CaRh2B2 in Fddd | r2SCAN meta-GGA | rms displacement at 298 K (Ca, a): 0.094 Å | rms displacement at 298 K (Ca, b): 0.086 Å | rms displacement at 298 K (Ca, c): 0.113 Å | rms displacement at 298 K (Rh, a): 0.069 Å | rms displacement at 298 K (Rh, b): 0.062 Å | rms displacement at 298 K (Rh, c): 0.065 Å
Be/O-terminated diamond(001) metal-semiconductor junction | r2SCAN meta-GGA | interface energy: -5.11 J/m²
amorphous Si-Mg-O (cation ratio Si:Mg = 58:42) | r²SCAN+rVV10 (remark: a learned potential made the glass) | density: 2.69 g/cm³
Cu3In2(PO4)4 in P21/c | r2SCAN meta-GGA | elastic constant (C46): -3.8 GPa
Mg3Ir2PtIn3 in P-62m | r2SCAN meta-GGA | states at Fermi level with spin-orbit coupling: 0.43 per eV per atom
β-silicon nitride in P63/m, boron replacing silicon next to boron replacing silicon | HSE06 hybrid DFT (remark: the host may rearrange around B_Si–B_Si(+1); shallow levels aren't counted) | highest stable charge: 1 e
Fm-3m Pt(100) on Fd-3m CoAl2O4(100) | r²SCAN+rVV10 with HSE06 band edges (remark: this method failed a lab check: a barrier's change between two metals on one substrate) | electron barrier: 1.95 eV | hole barrier: 3.13 eV
InGaAs2(001) (P-4m2) [zincblende (100)]/TmOI(001) (P4/nmm) | r²SCAN+rVV10 | work of separation: 0.192 J/m² | shortest distance across: 3.80 Å | interface dipole: 0.202 eV